tetragonal Sc4GeS3 [I4/mmm, no. 139] by r²SCAN -> ρph(300 K) along the most conductive axis 21.36 uOhm cm